Experimental results

formula, source, Sommerfeld coefficient [mJ/(mol K²)]
Ag, experimental, 0.645